Computed values

HSE06 predicts that orthorhombic CsKPd2Se4 (space group C2221) has a computed band gap Eg of 1.67 eV.
r²SCAN predicts that hexagonal AmO (space group P63mc) has an average volume per atom of 20.0 A^3/atom.
r²SCAN+rVV10 gives trigonal Mo3SSe4Te (space group P3m1) a net spin moment of 0.00 μB per atom.
PW91 gives tetragonal CuIn2 (space group I4/mcm) (using the AgIn2 cell parameters) a N(E) within ~0.2 eV of EF of 0.404 states/eV per atom.